r²SCAN gives orthorhombic MgPd6Zn5 [Cmmm, orthorhombic] a colour CIELAB (L*) of 80, a colour CIELAB (a*) of 2, a colour CIELAB (b*) of 8 and a colour CIELAB (C*) of 9.
r²SCAN predicts that rhombohedral LaRh(BO3)2 [R-3, rhombohedral] has a field gradient Vzz (La) of -13.8 ×10²¹ V/m², a field gradient's asymmetry (La) of 0.00, a quadrupole coupling size (La) of 68.9 MHz, a highest NQR line (La) of 14.8 MHz, a field gradient Vzz (Rh) of 0.179 ×10²¹ V/m² and a field gradient's asymmetry (Rh) of 0.00.
r²SCAN predicts that Ca2NiC [P-6m2] has a density of 3.49 g/cm³, a cohesive energy of 4.05 eV/atom and a states at Fermi level of 0.514 per eV per atom.
r²SCAN gives AgCuMgSnTe4 [I-4] a formation energy of -0.38 eV/atom.